First-principles data

Eliashberg theory (on r2SCAN's linear response, with PBEsol's spin-orbit correction) gives ditungsten boride in I4/m (spin-orbit: if heavy) a ξ_0 (clean limit, r2SCAN + any SOC correction) of 81 nm, a superconducting gap variation across the Fermi surface (r2SCAN, SOC-corrected where applicable) of 29 % and a λ × mean-squared phonon energy from r2SCAN (SOC correction included, if any) of 510 meV².